Cd₄SSeTe₂ (R3m) | DFT-HSE06 | computed VBM–CBM gap 0.9 eV